First-principles data

## monoclinic NiAuGa in C2/m
DFT (r2SCAN) results
unit-cell volume: 173.9 Å³
number of atoms in the cell: 12

## LaNiGe2 in R-3m
DFT (PBEsol) results
unit-cell volume (hexagonal axes): 227.6 Å³
number of atoms in the cell: 12
volume per atom: 18.97 Å³

## trigonal ScGa₄AlSb₆ in P3m1
r2SCAN+D3(BJ)+SOC results
volume of the unit cell (12 atoms): 355.0 Å³

## trigonal ordered CdS₀.₅Te₀.₅ in P3m1
PET-OMAD-S (machine-learned potential) results
unit cell volume (4 atoms): 117.0 Å³

## tetragonal MgPbO₂ in P4mm
r2SCAN+rVV10 results
cell volume V: 209.1 Å³
number of atoms in the cell: 12

## monoclinic Si₄GeSn₃ in Cm
PET-OMat-S (machine-learned potential) results
cell volume: 418.9 Å³
number of formula units Z: 2

## orthorhombic La₂UO₆ in Fddd
hybrid DFT (HSE06) results
volume of the unit cell (144 atoms): 2048 Å³

## rock-salt InN in Fm-3m
DFT (r2SCAN) results
cell volume: 101.0 Å³
number of atoms in the cell: 8
volume per atom: 12.63 Å³

## RhHfO2(BO3) in Cc
DFT (r2SCAN) results
conventional cell volume: 333.1 Å³
number of formula units Z: 4

## MgHg2ZnS4 in R3m
PET-OMAD-S (machine-learned potential) results
unit cell volume (hexagonal axes): 551.4 Å³
number of atoms in the cell: 24

## beta-PtI₂
MACE-MPA-0+D3(BJ) (machine-learned potential) results
cell volume: 370.1 Å³
number of formula units Z: 4
volume per atom: 30.84 Å³

## orthorhombic Ba₇SrCu₂₄O₃₂ in Fmmm
r2SCAN+U results
volume of the unit cell: 3776 Å³
number of formula units Z: 4

## orthorhombic Hf₂Ni₃Si₄ in Cmce
DFT (r2SCAN) results
unit-cell volume (36 atoms): 477.4 Å³
volume per atom: 13.26 Å³

## monoclinic ordered Cs₀.₂K₀.₈H in C2/m
PET-MAD-S 1.6 (machine-learned potential) results
cell volume: 487.6 Å³
number of atoms in the cell: 20

## Ca2AsBr in C2/c
r2SCAN+rVV10 results
cell volume V: 876.8 Å³
number of atoms in the cell: 32

## trigonal ScYAlN₃ in P3m1
DFT (r2SCAN) results
unit cell volume (Z = 1): 68.53 Å³

## tetragonal CdSe in I4/m
PET-OMat-S (machine-learned potential) results
conventional cell volume (16 atoms): 570.5 Å³

## monoclinic VSeBr in P2₁/m
rVV10 results
volume of the unit cell (Z = 2): 140.9 Å³
volume per atom: 23.49 Å³

## tetragonal CdHgZn₂Te₄ in P4̄m2
DFT (r2SCAN) results
unit-cell volume (8 atoms): 254.5 Å³

## monoclinic AlInGa₄N₆ in Cm
DFT (PBE) results
unit cell volume (24 atoms): 293.0 Å³

## tetragonal Sn₂Si₃Ge₅ in I4̄m2
vdW-DF results
unit cell volume: 533.5 Å³
number of formula units Z: 2

## TaCoNi2 in Fmmm
BEEF-vdW results
conventional cell volume: 198.1 Å³
number of formula units Z: 4
volume per atom: 12.38 Å³

## MgZnSe2 in P-4m2
r2SCAN+rVV10 results
volume of the conventional unit cell: 96.76 Å³
number of atoms in the cell: 4
volume per atom: 24.19 Å³

## TlMgSbBr6 in P-31c
PET-OMat-S (machine-learned potential) results
unit cell volume: 661.0 Å³
number of atoms in the cell: 18

## orthorhombic NaBaP₃O₉ in P2₁2₁2₁
revPBE results
unit cell volume: 872.5 Å³
number of atoms in the cell: 56

## orthorhombic CaLu₅Sc₅SiO₁₈ in Pmc2₁
r2SCAN0 results
unit cell volume (Z = 2): 750.0 Å³
volume per atom: 12.50 Å³

## rhombohedral In₄GaAs₄Sb in R3m
PET-OMAD-S (machine-learned potential) results
volume of the conventional unit cell (hexagonal axes): 849.3 Å³
number of atoms in the cell: 30

## hexagonal ScTa₃ in P6₃/mmc
r2SCAN+SOC results
cell volume: 156.9 Å³
number of atoms in the cell: 8

## BiAlO3 in R3m
PET-OMat-S (machine-learned potential) results
volume of the unit cell (hexagonal axes, Z = 3): 172.5 Å³

## tetragonal Ge₄S₂SeTe in P4/mmm
DFT (r2SCAN) results
unit cell volume: 177.5 Å³
number of formula units Z: 1

## BaCuAs in P63/mmc
vdW-DF3-opt1 results
cell volume (6 atoms): 147.0 Å³
volume per atom: 24.50 Å³

## NaOs2Cl6 in C2/m
DFT (r2SCAN) results
conventional cell volume: 400.3 Å³
number of atoms in the cell: 18
volume per atom: 22.24 Å³